Simulation summary

monoclinic ordered Zn₀.₅Hg₀.₅S₀.₇₅Se₀.₂₅ (Pm)
functional: r²SCAN
volume of the unit cell (8 atoms): 186.2 Å³

orthorhombic Mn₂F₅ (Cmmm)
functional: r2SCAN+U
volume of the unit cell (Z = 2): 205.4 Å³

olivine cobalt(III) phosphate
functional: r2SCAN+U
volume of the unit cell: 267.8 Å³
number of atoms in the cell: 24

D022 niobium trialuminide (I4/mmm)
functional: LDA
volume of the unit cell (8 atoms): 122.5 Å³
volume per atom: 15.31 Å³

cubic Li₂IrSb (F-43m)
functional: r2SCAN+rVV10
volume of the unit cell: 238.1 Å³
number of formula units Z: 4

L12 Fe3Ni (Pm-3m)
functional: PBEsol
volume of the unit cell (4 atoms): 42.13 Å³

cubic carbon disulfide (CS₂) (Pa-3)
functional: r2SCAN+rVV10
volume of the unit cell (Z = 4): 177.3 Å³

Cd5HgSe3Te3 (Cm)
functional: PBEsol
volume of the unit cell (24 atoms): 744.9 Å³

ZnTe (R3m)
functional: r²SCAN
volume of the unit cell (hexagonal axes, Z = 9): 514.6 Å³

BeNiHfS4 (P3m1)
functional: r2SCAN+rVV10
volume of the unit cell: 1351 Å³
number of formula units Z: 11
volume per atom: 17.54 Å³

orthorhombic Ni₄B₃ (Pnma)
functional: rVV10
volume of the unit cell (28 atoms): 239.1 Å³

MgHf2Ti (Pmm2)
functional: SevenNet-0 (machine-learned potential)
volume of the unit cell: 252.0 Å³
number of atoms in the cell: 12
volume per atom: 21.00 Å³

orthorhombic AgBi₁₂Ga₁₁O₄₈ (Cmmm)
functional: HSE06
volume of the unit cell (Z = 2): 1689 Å³

tetragonal MnNi₂Au (P4/mmm)
functional: r²SCAN
volume of the unit cell: 52.16 Å³
number of atoms in the cell: 4
volume per atom: 13.04 Å³

trigonal Y₃PS₂ (P-3m1)
functional: optPBE-vdW
volume of the unit cell (6 atoms): 131.6 Å³

trigonal Ga₄PAsSb₂ (P3m1)
functional: HSE06
volume of the unit cell: 200.5 Å³
number of formula units Z: 1
volume per atom: 25.06 Å³